Computed values

With MACE-MPA-0+D3(BJ) (machine-learned potential), we obtain for orthorhombic SiS2 in Ibam a cell volume (Z = 4) of 290.3 Å³ and a volume per atom of 24.19 Å³. Calculations on beta-Sn with GFN1-xTB (tight binding) yield a cell volume (4 atoms) of 88.93 Å³. With r2SCAN+rVV10, we obtain for Cu1 Pt1 Se2 in P3m1 a cell volume of 77.36 Å³, a number of atoms in the cell of 4 and a volume per atom of 19.34 Å³. Calculations on Ba2 Bi1 Br1 in R-3m with r²SCAN yield a cell volume (hexagonal axes, 12 atoms) of 522.8 Å³. With LDA, we obtain for Co2 La1 O6 Y1 in R32 a cell volume (hexagonal axes) of 303.9 Å³, a number of formula units Z of 3 and a volume per atom of 10.13 Å³. With r²SCAN, we obtain for Ag1 Cu1 O4 Y2 in R-3m a cell volume (hexagonal axes) of 381.6 Å³ and a number of formula units Z of 3. Calculations on Mg7 Se2 Te5 in R3m with GGA-PBEsol yield a cell volume (hexagonal axes) of 1310 Å³ and a number of formula units Z of 3. With r²SCAN, we obtain for Lu1 O9 Ta3 in Pnma a cell volume (Z = 4) of 595.9 Å³. With GGA-PBE, we obtain for B20 CoSi a cell volume (Z = 4) of 86.75 Å³. With GGA-PBE, we obtain for Al4 Co1 in Ccce a cell volume of 332.5 Å³ and a number of formula units Z of 4. Calculations on La3 Li6 Te8 Tl1 in P-3m1 with r2SCAN+rVV10 yield a cell volume of 551.2 Å³ and a number of formula units Z of 1. With HSE, we obtain for Bi1 S2 Sc1 in C2/c a cell volume of 393.9 Å³ and a number of formula units Z of 4. With r²SCAN, we obtain for B2 Ca1 O6 Pu1 in R-3 a cell volume (hexagonal axes) of 366.9 Å³, a number of atoms in the cell of 30 and a volume per atom of 12.23 Å³. With r2SCAN+rVV10, we obtain for Na2AgMoCl6 in P-31c a cell volume of 480.4 Å³ and a number of atoms in the cell of 20. Calculations on Ge2 Mo3 Si1 Ti3 in P-62m with HSE yield a cell volume of 137.1 Å³ and a number of atoms in the cell of 9. With PET-OMat-S (machine-learned potential), we obtain for KScTe2 in Cmcm a cell volume (Z = 4) of 529.5 Å³.